Simulation summary

LDA predicts that ZrSn2S4Se2 (space group Cm) (+1.6% uniaxial strain along [010]) has an effective mass of electrons of 0.74 m_0. HSE06 predicts that AlInO₃ (space group R3c) (-1.5% biaxial strain in the (0001) plane, other dimensions held) has a calculated VBM–CBM gap of 4.32 eV. r2SCAN gives GaIrTi₄ (space group C2/m) an EFG tensor eigenvalue Vzz for Ga of -4.43 ×10²¹ V/m², a ηQ(Ga) of 0.69, a size of the Ga NMR quadrupolar coupling CQ of 18.3 MHz and a max. NQR freq. (Ga) of 9.84 MHz. r2SCAN+rVV10 predicts that CoAl(110) on HfN(110) (rock salt structure) has an interface separation energy of 3.43 J m-2, an effective work of adhesion min(W_sep, 2γ_metal) of 3.43 J m-2, an equilibrium contact angle of 74 deg and an interface distance d_int of 2.20 Å. HSE06 predicts that the point defect Mn_Ga in luzonite Ga₀.₇₅Al₀.₂₅As (space group P4̄3m) has a (0/1−) acceptor level above the valence band of 0.05 eV and a (0/1−) acceptor level below the conduction band of 1.61 eV. r2SCAN+D3 gives pyrite-type nickel diselenide a spin magnetic moment of Ni of 1.18 Bohr magnetons. HSE06 predicts that Ba3Fe3Si2TaO14 (space group P321) (spins parallel) has a net magnetization of 0.65 μB/atom. r2SCAN+rVV10 predicts that AgAlBrCl3 (space group P1) has an effective mass of electrons of 0.44 m_0.